First-principles data

crystal; symmetry; theory; unit cell volume (Z = 4) [Å³]
Zn2CdTe3; Cmc21; DFT (r2SCAN); 735.3